DFT results

Q: What does PBEsol give for ScHfN (P-6m2)?
A: The lowest zone-centre optic mode frequency (negative when imaginary) is 45.00 cm⁻¹.

Task: estimate the HISS result for the strontium zinc silicide SrZnSi (P6₃/mmc, #194) (on the lattice of BaZnSi).
Answer: lowest zone-centre optic mode frequency (negative when imaginary) 68.96 cm⁻¹

Q: What does PBEsol give for the calcium zirconium selenide Ca₆ZrSe₈ (Fm3̄m, #225) (at 2 GPa)?
A: The lowest zone-centre optic mode frequency (negative when imaginary) is 73.29 cm⁻¹, the mean high-frequency relative permittivity is 6.420, the static refractive index n(0) averaged over directions is 2.534 and the optical anisotropy Δn (ne − no) is 0.000.

Task: estimate the MACE-MPA-0 (machine-learned potential) result for intermetallic HfZr₃Zn₄ (Im3̄m, #229).
Answer: lowest zone-centre optic mode frequency (negative when imaginary) 41.99 cm⁻¹

Q: What does PBEsol give for intermetallic WPt₂Cu (P4/mmm, #123) (-1.5% biaxial strain in the (100) plane)?
A: The lowest zone-centre optic mode frequency (negative when imaginary) is 105.5 cm⁻¹.

Task: estimate the PBEsol result for Bi3 Br2 I1 Sr6 (C2/m, #12) (+4.5% biaxial strain in the (001) plane).
Answer: lowest zone-centre optic mode frequency (negative when imaginary) 10.12 cm⁻¹

Q: What does PBEsol give for PtAg5 (P-6m2)?
A: The lowest zone-centre optic mode frequency (negative when imaginary) is 33.44 cm⁻¹, the 300 K lattice-scattering resistivity in the basal plane is 2.233 μΩ-cm, the phonon-limited electrical resistivity ρc at 300 K is 4.290 μΩ-cm, the λe-ph is 0.159 and the average distance an electron travels between collisions at 300 K is 39.63 nm.

Q: What does PBEsol give for intermetallic MgAg₂Al₂ (C2/m, #12) (+2.4% biaxial strain in the (001) plane)?
A: The lowest zone-centre optic mode frequency (negative when imaginary) is 67.81 cm⁻¹.